Calculated properties

DFT (PBEsol) gives Sc3As2Te [P-3m1] a unit-cell volume (6 atoms) of 128.2 Å³.
DFT (PBEsol) gives the palladium tungsten phosphide PdWP2 [P6_3/mmc] a unit-cell volume of 118.4 Å³ and a number of formula units Z of 2.
r²SCAN+rVV10 predicts that EuSbO4 [P21/c] has a unit-cell volume of 306.2 Å³ and a number of formula units Z of 4.
DFT-LDA predicts that the magnesium oxide MgO has a unit-cell volume of 72.21 Å³ and a number of formula units Z of 4.
r2SCAN meta-GGA gives MgBe2Te3 [Cmc21] a unit-cell volume of 623.0 Å³ and a number of formula units Z of 4.
HSE06 hybrid DFT predicts that Ti4AlC2S [P-6m2] has a unit-cell volume of 103.8 Å³ and a number of atoms in the cell of 8.
r2SCAN meta-GGA gives Na2IrSi3 [P63/mmc] a unit-cell volume (12 atoms) of 189.4 Å³.
r2SCAN meta-GGA gives MgBe2SeS2 [Cc] a unit-cell volume of 428.9 Å³ and a number of atoms in the cell of 24.
PET-MAD-S 1.6 (machine-learned potential) predicts that Sm-type Li has a unit-cell volume (hexagonal axes) of 189.7 Å³ and a number of atoms in the cell of 9.
HSE06 hybrid DFT predicts that G-Pr2Si2O7 has a unit-cell volume of 622.2 Å³ and a number of atoms in the cell of 44.
DFT (PBEsol) gives the cadmium gold aluminum oxide CdAuAlO4 [R3m] a unit-cell volume (hexagonal axes) of 259.7 Å³ and a number of atoms in the cell of 21.
DFT (PBEsol) predicts that the hafnium nickel lead silicide Hf2Ni2PbSi [P-4m2] has a unit-cell volume (Z = 1) of 104.0 Å³ and a volume per atom of 17.33 Å³.
DFT (PBEsol) predicts that Al3Ga3As5N [P31m] has a unit-cell volume (12 atoms) of 241.5 Å³.
rVV10 gives IFCl2 [P-1] a unit-cell volume (8 atoms) of 208.1 Å³.
r2SCAN meta-GGA gives Ta2IrAl3 intermetallic [Pm] a unit-cell volume (24 atoms) of 366.0 Å³ and a volume per atom of 15.25 Å³.
r²SCAN+rVV10 gives the rubidium cadmium indium phosphide RbCdInP2 [C2/m] a unit-cell volume of 577.2 Å³ and a number of atoms in the cell of 20.